DFT results

Crystal, Space group, Functional, Volume of the unit cell (40 atoms) [Å³]
Ba2O6WZr, "Fm-3m, No. 225", r²SCAN, 562.8